With r²SCAN, we obtain for a (001)-oriented surface of YPdPtSi2 (space group P4/nmm) (terminated by Pt over 2 Si) a work function of 4.87 eV.
With r²SCAN, we obtain for Hf4InSn (space group Cmmm) a reflectivity (450 nm) of 49 %, a reflectivity (550 nm) of 55 %, a reflectivity (633 nm) of 59 % and a reflectivity (650 nm) of 59 %.